With r²SCAN, we obtain for the (10-11) facet of hexagonal Er(OH)3 (erbium trihydroxide) (P6_3/m) (terminated by a half layer of H over O, a half layer of H and O) a surface energy of 0.51 J/m2.
With r2SCAN+rVV10, we obtain for the (100) facet of orthorhombic CdBaPo2 (Pnma) a surface energy of 0.45 J/m2.
With r²SCAN, we obtain for the (310) facet of cubic Mg3GePo4 (Pm-3m) a surface energy of 0.30 J/m2.
With r²SCAN, we obtain for the (100) facet of tetragonal Ca3Ba2Cs2H8S2 (I4/mmm) a surface energy of 0.48 J/m2.
Calculations on the (21-34) surface of Sc3AlO6 (R-3) with r²SCAN yield a surface energy of 1.51 J/m2.
With r2SCAN+rVV10, we obtain for the (213) facet of tetragonal CaLa2S4 (calcium lanthanum sulphide) (I-42d) a surface energy of 0.92 J/m2.
With r²SCAN, we obtain for the (041) facet of orthorhombic Al3Pt5 (Pbam) (terminated by Pt2Al over PtAl) a surface energy of 1.52 J/m2.
Calculations on the (12-32) facet of rhombohedral ThNdB2CN3 (R32) with r²SCAN (remark: may be polar) yield a surface energy of 1.55 J/m2.
With HSE06, we obtain for the (010) facet of monoclinic TiSiO4 (titanium orthosilicate) (P2_1/c) (8.8 Å thin film) a surface energy of 0.79 J/m2.
With r²SCAN, we obtain for the (10-10) facet of hexagonal Sn4MnTi (P6_222) a surface energy of 0.82 J/m2.
Calculations on the (11-20) facet of trigonal Y3AsS2 (P-3m1) (3.9 Å thin film) with HSE06 (remark: doubtful: it includes the strain energy of another functional's geometry) yield a surface energy of 1.14 J/m2.
With r²SCAN, we obtain for the (100) facet of tetragonal Y4GeS3 (I4/mmm) (terminated by Y4GeS3 over Y4GeS3) a surface energy of 0.72 J/m2.
With r2SCAN+rVV10, we obtain for the (100) surface of Sr3Ge2As4 (P21/c) (ending in Sr (out of SrGe) over half a plane of As, Ge, 2 Sr, Ge (out of SrGe) and As) a surface energy of 1.02 J/m2.
With r²SCAN, we obtain for the (100) facet of tetragonal ZrCuP2 (P4/nmm) (5.3 Å thin film) a surface energy of 1.51 J/m2.
With optB88-vdW, we obtain for the (10-10) facet of hexagonal SnSc2N (P6_3/mmc) (14.1 Å thin film) (remark: doubtful: it includes the strain energy of another functional's geometry) a surface energy of 1.84 J/m2.
Calculations on the (110) surface of rock-salt LaAs (Fm-3m) (ending in half a plane of LaAs over LaAs) with r2SCAN+rVV10 yield a surface energy of 1.13 J/m2.